| formula | symmetry | functional | unit-cell volume (hexagonal axes, 12 atoms) [Å³] |
|---|---|---|---|
| GaNTi2 | R-3m, no. 166 | PET-OMAD-S (machine-learned potential) | 152.2 |